Calculations on Ti4CN3 (Pm-3m, #221) with r2SCAN meta-GGA yield a mean on site force constant (Ti) of 219 N/m, a mean on site force constant (C) of 272 N/m and a mean on site force constant (N) of 234 N/m. Calculations on MnIr3 (Pm-3m, #221) with r2SCAN meta-GGA yield a mean on site force constant (Mn) of 156 N/m and a mean on site force constant (Ir) of 202 N/m. Calculations on Ca2SnO4 (Imma, #74) with r2SCAN meta-GGA yield a mean on site force constant (Ca) of 161 N/m, a mean on site force constant (Sn) of 382 N/m and a mean on site force constant (O) of 173 N/m. With r2SCAN meta-GGA, we obtain for TaPd2 (Immm, #71) a mean on site force constant (Ta) of 170 N/m and a mean on site force constant (Pd) of 149 N/m. Calculations on SrGeSe2 (Pmc21) with r2SCAN+rVV10 yield a mean on site force constant (Sr) of 77 N/m, a mean on site force constant (Ge) of 100 N/m and a mean on site force constant (Se) of 90 N/m. With r2SCAN+rVV10, we obtain for Sc2TeSe2 (Immm) a mean on site force constant (Sc) of 109 N/m, a mean on site force constant (Te) of 88 N/m and a mean on site force constant (Se) of 109 N/m. With r2SCAN+rVV10, we obtain for Ba2NiZrS5 (Cmc2_1, #36) a mean on site force constant (Ba) of 84 N/m, a mean on site force constant (Ni) of 127 N/m, a mean on site force constant (Zr) of 137 N/m and a mean on site force constant (S) of 106 N/m. Calculations on Cs2YbCl4 (I4/mmm, #139) with r2SCAN+rVV10 yield a mean on site force constant (Cs) of 23 N/m, a mean on site force constant (Yb) of 114 N/m and a mean on site force constant (Cl) of 48 N/m.